Calculated properties

We ran r²SCAN+rVV10 on amorphous In47Zn27Zr16Ga10 oxide (remark: a learned potential made the glass) and found that its Cahill-Pohl minimum thermal conductivity at 300 K is 0.95 W/(m K), its Cahill-Pohl minimum thermal conductivity at high temperature is 1.1 W/(m K), its longitudinal speed of sound is 5.23 km/s and its transverse speed of sound is 2.63 km/s.
When melt-quenched amorphous Si25Al10.9Ca4.4O37.6N22.1 is calculated with r²SCAN+rVV10 (remark: a learned potential made the glass), the Cahill-Pohl minimum thermal conductivity at 300 K is 1.4 W/(m K), the Cahill-Pohl minimum thermal conductivity at high temperature is 1.8 W/(m K), the longitudinal speed of sound is 7.81 km/s and the transverse speed of sound is 4.42 km/s.
We ran r²SCAN+rVV10 on melt-quenched amorphous Hf25.3Y5.1Ti3.8O65.8 (remark: a learned potential made the glass) and found that its Cahill-Pohl minimum thermal conductivity at 300 K is 0.94 W/(m K), its Cahill-Pohl minimum thermal conductivity at high temperature is 1.0 W/(m K), its longitudinal speed of sound is 4.90 km/s and its transverse speed of sound is 2.57 km/s.
When melt-quenched amorphous Hf17.4Nb13.7O68.9 is calculated with r²SCAN+rVV10 (remark: a learned potential made the glass), the Cahill-Pohl minimum thermal conductivity at 300 K is 0.84 W/(m K), the Cahill-Pohl minimum thermal conductivity at high temperature is 0.92 W/(m K), the longitudinal speed of sound is 4.59 km/s and the transverse speed of sound is 2.37 km/s.
When amorphous Zr50Bi30Ti20 oxide is calculated with r²SCAN+rVV10 (remark: a learned potential made the glass), the Cahill-Pohl minimum thermal conductivity at 300 K is 0.82 W/(m K), the Cahill-Pohl minimum thermal conductivity at high temperature is 0.89 W/(m K), the longitudinal speed of sound is 4.55 km/s and the transverse speed of sound is 2.39 km/s.
When amorphous Si42Al23Mg23Sr12 oxynitride with 44% N is calculated with r²SCAN+rVV10 (remark: a learned potential made the glass), the Cahill-Pohl minimum thermal conductivity at 300 K is 1.3 W/(m K), the Cahill-Pohl minimum thermal conductivity at high temperature is 1.6 W/(m K), the longitudinal speed of sound is 7.23 km/s and the transverse speed of sound is 4.02 km/s.
When melt-quenched amorphous Ta17.8Lu11.5Al3.6O67.1 is calculated with r²SCAN+rVV10 (remark: a learned potential made the glass), the Cahill-Pohl minimum thermal conductivity at 300 K is 0.84 W/(m K), the Cahill-Pohl minimum thermal conductivity at high temperature is 0.91 W/(m K), the longitudinal speed of sound is 4.38 km/s and the transverse speed of sound is 2.34 km/s.
When amorphous Si58H42 at 1.881 g/cm³ is calculated with r²SCAN+rVV10 (remark: a learned potential made the glass), the Cahill-Pohl minimum thermal conductivity at 300 K is 1.0 W/(m K), the Cahill-Pohl minimum thermal conductivity at high temperature is 1.2 W/(m K), the longitudinal speed of sound is 6.10 km/s and the transverse speed of sound is 3.44 km/s.
When melt-quenched amorphous germanium-antimony-tellurium (32 at.% Ge, 34 at.% Sb and 34 at.% Te) is calculated with r²SCAN+rVV10 (remark: a learned potential made the glass; its conductivities tend to be high), the Cahill-Pohl minimum thermal conductivity at 300 K is 0.30 W/(m K), the Cahill-Pohl minimum thermal conductivity at high temperature is 0.31 W/(m K), the longitudinal speed of sound is 2.62 km/s and the transverse speed of sound is 1.46 km/s.
When melt-quenched amorphous germanium-selenium-sulfur (25 at.% Ge, 46 at.% Se and 29 at.% S) is calculated with r²SCAN+rVV10 (remark: a learned potential made the glass; its conductivities tend to be high), the Cahill-Pohl minimum thermal conductivity at 300 K is 0.26 W/(m K), the Cahill-Pohl minimum thermal conductivity at high temperature is 0.27 W/(m K), the longitudinal speed of sound is 2.16 km/s and the transverse speed of sound is 1.23 km/s.
When melt-quenched amorphous Zr17.9Bi10.5Ti6.7O64.9 is calculated with r²SCAN+rVV10 (remark: a learned potential made the glass), the Cahill-Pohl minimum thermal conductivity at 300 K is 0.84 W/(m K), the Cahill-Pohl minimum thermal conductivity at high temperature is 0.93 W/(m K), the longitudinal speed of sound is 4.68 km/s and the transverse speed of sound is 2.42 km/s.
When melt-quenched amorphous Bi18.2Ti18.2O63.6 is calculated with r²SCAN+rVV10 (remark: a learned potential made the glass), the Cahill-Pohl minimum thermal conductivity at 300 K is 0.72 W/(m K), the Cahill-Pohl minimum thermal conductivity at high temperature is 0.77 W/(m K), the longitudinal speed of sound is 3.93 km/s and the transverse speed of sound is 2.07 km/s.
We ran r²SCAN+rVV10 on melt-quenched amorphous Sn22.6Ga11.5Zn1.8O64.2 (remark: a learned potential made the glass) and found that its Cahill-Pohl minimum thermal conductivity at 300 K is 1.0 W/(m K), its Cahill-Pohl minimum thermal conductivity at high temperature is 1.2 W/(m K), its longitudinal speed of sound is 5.49 km/s and its transverse speed of sound is 2.85 km/s.
When melt-quenched amorphous Al23Mg13.1Y9O42.2N12.6 is calculated with r²SCAN+rVV10 (remark: a learned potential made the glass), the Cahill-Pohl minimum thermal conductivity at 300 K is 1.2 W/(m K), the Cahill-Pohl minimum thermal conductivity at high temperature is 1.5 W/(m K), the longitudinal speed of sound is 7.11 km/s and the transverse speed of sound is 3.84 km/s.
When melt-quenched amorphous BN:H (74 at.% B, 8 at.% N and 18 at.% H, 2.446 g/cm3) is calculated with r²SCAN+rVV10 (remark: a learned potential made the glass; the glass is under strong stress), the Cahill-Pohl minimum thermal conductivity at 300 K is 2.0 W/(m K), the Cahill-Pohl minimum thermal conductivity at high temperature is 4.6 W/(m K), the longitudinal speed of sound is 12.8 km/s and the transverse speed of sound is 7.61 km/s.
We ran r²SCAN+rVV10 on amorphous Sn50Zn34Al16 oxide (remark: a learned potential made the glass) and found that its Cahill-Pohl minimum thermal conductivity at 300 K is 1.0 W/(m K), its Cahill-Pohl minimum thermal conductivity at high temperature is 1.2 W/(m K), its longitudinal speed of sound is 5.34 km/s and its transverse speed of sound is 2.78 km/s.
We ran r²SCAN+rVV10 on melt-quenched amorphous Zn29.9In16.1O54 (remark: a learned potential made the glass) and found that its Cahill-Pohl minimum thermal conductivity at 300 K is 0.90 W/(m K), its Cahill-Pohl minimum thermal conductivity at high temperature is 1.0 W/(m K), its longitudinal speed of sound is 4.90 km/s and its transverse speed of sound is 2.41 km/s.
We ran r²SCAN+rVV10 on melt-quenched amorphous Si24Ba14.1O62 (remark: a learned potential made the glass) and found that its Cahill-Pohl minimum thermal conductivity at 300 K is 0.76 W/(m K), its Cahill-Pohl minimum thermal conductivity at high temperature is 0.82 W/(m K), its longitudinal speed of sound is 4.46 km/s and its transverse speed of sound is 2.39 km/s.
We ran r²SCAN+rVV10 on melt-quenched amorphous Al23Y13.6Sr6O50.5N6.9 (remark: a learned potential made the glass) and found that its Cahill-Pohl minimum thermal conductivity at 300 K is 1.1 W/(m K), its Cahill-Pohl minimum thermal conductivity at high temperature is 1.2 W/(m K), its longitudinal speed of sound is 6.13 km/s and its transverse speed of sound is 3.24 km/s.
We ran r²SCAN+rVV10 on melt-quenched amorphous Ca20Si20O60 (remark: a learned potential made the glass) and found that its Cahill-Pohl minimum thermal conductivity at 300 K is 1.0 W/(m K), its Cahill-Pohl minimum thermal conductivity at high temperature is 1.2 W/(m K), its longitudinal speed of sound is 5.82 km/s and its transverse speed of sound is 3.15 km/s.
When melt-quenched amorphous Zr21Hf13.8La2.6O40.7N21.9 is calculated with r²SCAN+rVV10 (remark: a learned potential made the glass), the Cahill-Pohl minimum thermal conductivity at 300 K is 0.94 W/(m K), the Cahill-Pohl minimum thermal conductivity at high temperature is 1.1 W/(m K), the longitudinal speed of sound is 5.25 km/s and the transverse speed of sound is 2.73 km/s.
We ran r²SCAN+rVV10 on amorphous P5Se51S44 (remark: a learned potential made the glass; its conductivities tend to be high) and found that its Cahill-Pohl minimum thermal conductivity at 300 K is 0.26 W/(m K), its Cahill-Pohl minimum thermal conductivity at high temperature is 0.27 W/(m K), its longitudinal speed of sound is 2.22 km/s and its transverse speed of sound is 1.17 km/s.
We ran r²SCAN+rVV10 on melt-quenched amorphous Si24.3Al10.9O64.9 (remark: a learned potential made the glass; the cells have voids) and found that its Cahill-Pohl minimum thermal conductivity at 300 K is 1.1 W/(m K), its Cahill-Pohl minimum thermal conductivity at high temperature is 1.2 W/(m K), its longitudinal speed of sound is 5.97 km/s and its transverse speed of sound is 3.56 km/s.
When melt-quenched amorphous SiCN:H (27 at.% Si, 55 at.% C, 11 at.% N and 7 at.% H, 2.098 g/cm3) is calculated with r²SCAN+rVV10 (remark: a learned potential made the glass), the Cahill-Pohl minimum thermal conductivity at 300 K is 1.4 W/(m K), the Cahill-Pohl minimum thermal conductivity at high temperature is 2.0 W/(m K), the longitudinal speed of sound is 8.89 km/s and the transverse speed of sound is 5.16 km/s.
We ran r²SCAN+rVV10 on amorphous Sn54Al24Zn22 oxide (remark: a learned potential made the glass) and found that its Cahill-Pohl minimum thermal conductivity at 300 K is 1.1 W/(m K), its Cahill-Pohl minimum thermal conductivity at high temperature is 1.2 W/(m K), its longitudinal speed of sound is 5.64 km/s and its transverse speed of sound is 2.91 km/s.
We ran r²SCAN+rVV10 on amorphous Si72Y28 oxynitride with 10% N (remark: a learned potential made the glass) and found that its Cahill-Pohl minimum thermal conductivity at 300 K is 1.1 W/(m K), its Cahill-Pohl minimum thermal conductivity at high temperature is 1.2 W/(m K), its longitudinal speed of sound is 5.82 km/s and its transverse speed of sound is 3.29 km/s.
We ran r²SCAN+rVV10 on melt-quenched amorphous Sn26.2Mg10.7O63.1 (remark: a learned potential made the glass) and found that its Cahill-Pohl minimum thermal conductivity at 300 K is 1.0 W/(m K), its Cahill-Pohl minimum thermal conductivity at high temperature is 1.2 W/(m K), its longitudinal speed of sound is 5.62 km/s and its transverse speed of sound is 2.96 km/s.
We ran r²SCAN+rVV10 on melt-quenched amorphous Si25.6Ba12.1Mg5.6O32.3N24.4 (remark: a learned potential made the glass) and found that its Cahill-Pohl minimum thermal conductivity at 300 K is 0.92 W/(m K), its Cahill-Pohl minimum thermal conductivity at high temperature is 1.0 W/(m K), its longitudinal speed of sound is 5.41 km/s and its transverse speed of sound is 2.88 km/s.
When melt-quenched amorphous Pb20Te20O60 is calculated with r²SCAN+rVV10 (remark: a learned potential made the glass), the Cahill-Pohl minimum thermal conductivity at 300 K is 0.41 W/(m K), the Cahill-Pohl minimum thermal conductivity at high temperature is 0.42 W/(m K), the longitudinal speed of sound is 2.52 km/s and the transverse speed of sound is 1.34 km/s.
We ran r²SCAN+rVV10 on melt-quenched amorphous SiN:H (46 at.% Si, 19 at.% N and 35 at.% H, 1.956 g/cm3) (remark: a learned potential made the glass) and found that its Cahill-Pohl minimum thermal conductivity at 300 K is 1.1 W/(m K), its Cahill-Pohl minimum thermal conductivity at high temperature is 1.3 W/(m K), its longitudinal speed of sound is 6.26 km/s and its transverse speed of sound is 3.65 km/s.
We ran r²SCAN+rVV10 on melt-quenched amorphous Al30Hf6.1Ta1.9O62 (remark: a learned potential made the glass) and found that its Cahill-Pohl minimum thermal conductivity at 300 K is 1.3 W/(m K), its Cahill-Pohl minimum thermal conductivity at high temperature is 1.5 W/(m K), its longitudinal speed of sound is 6.52 km/s and its transverse speed of sound is 3.56 km/s.
When melt-quenched amorphous Al21.9Lu12.9Si4.3O60.9 is calculated with r²SCAN+rVV10 (remark: a learned potential made the glass), the Cahill-Pohl minimum thermal conductivity at 300 K is 1.0 W/(m K), the Cahill-Pohl minimum thermal conductivity at high temperature is 1.2 W/(m K), the longitudinal speed of sound is 5.45 km/s and the transverse speed of sound is 2.99 km/s.